In0.6875Al0.3125P/AlAs0.625P0.375 on GaAs(001) by HSE06 + SOC -> electron barrier from the first layer into the second -0.305 eV, hole barrier from the first layer into the second 0.103 eV, computed first layer's gap 2.137 eV, computed second layer's gap 1.935 eV
In0.4375Ga0.5625P/AlAs on AlP0.875Sb0.125(001) by HSE06 + SOC -> electron barrier from the first layer into the second -0.300 eV, hole barrier from the first layer into the second 0.068 eV, computed first layer's gap 2.047 eV, computed second layer's gap 1.814 eV
In0.0625Al0.4375Ga0.5P/GaP on GaP(001) by HSE06 + SOC -> electron barrier from the first layer into the second 0.269 eV, hole barrier from the first layer into the second -0.207 eV, computed first layer's gap 2.16 eV, computed second layer's gap 2.22 eV
Sr0.5Ca0.5SnO3/SrZr0.75Ti0.25O3 heterojunction (substrate: Sr0.5Ca0.5SnO3(001)) by a dielectric-dependent hybrid + SOC (remark: this method failed a lab check: barrier for electrons) -> electron barrier from the first layer into the second 0.582 eV
InAlP (25% In)/AlAsP (87.5% P) heterojunction (substrate: GaAs(001)) by HSE06 + SOC -> electron barrier from the first layer into the second -0.183 eV, hole barrier from the first layer into the second -0.001 eV, computed first layer's gap 2.049 eV, computed second layer's gap 1.864 eV
InGaAs (12.5% In)/AlGaAs (75% Al) heterojunction (substrate: GaAs(001)) by HSE06 + SOC -> electron barrier from the first layer into the second 0.386 eV, hole barrier from the first layer into the second 0.485 eV, computed first layer's gap 1.09 eV, computed second layer's gap 1.96 eV
ZnCdSe (31.25% Zn)/Cd0.75Mg0.25S0.6875Se0.125Te0.1875 heterojunction (substrate: InP(001)) by HSE06 + SOC -> electron barrier from the first layer into the second 0.217 eV, hole barrier from the first layer into the second -0.0101 eV, computed first layer's gap 1.56 eV, computed second layer's gap 1.76 eV
BaZrO3/BaHf0.5Ti0.5O3 on BaZrO3(001) by a dielectric-dependent hybrid + SOC (remark: this method failed a lab check: barrier for electrons) -> electron barrier from the first layer into the second -0.806 eV
InAlSb (87.5% In)/In0.25Al0.3125Ga0.4375Sb heterojunction (substrate: In0.625Ga0.375Sb(001)) by HSE06 + SOC -> electron barrier from the first layer into the second 0.121 eV, hole barrier from the first layer into the second 0.057 eV, computed first layer's gap 0.335 eV, computed second layer's gap 0.514 eV
YAl0.5Lu0.5O3/KNbO3 heterojunction (substrate: KNbO3(001)) by a dielectric-dependent hybrid + SOC (remark: this method failed a lab check: barrier for electrons) -> electron barrier from the first layer into the second -3.747 eV
Cd0.5625Mg0.4375S0.375Se0.625/Cd0.3125Mg0.6875S0.875Te0.125 on InP(001) by HSE06 + SOC -> electron barrier from the first layer into the second 0.368 eV, hole barrier from the first layer into the second -0.033 eV, computed first layer's gap 2.413 eV, computed second layer's gap 2.748 eV
Ge/Hg0.0625Zn0.5Cd0.4375S on Ge(110) by HSE06 + SOC (remark: this method failed a lab check: barrier for electrons) -> electron barrier from the first layer into the second -0.251 eV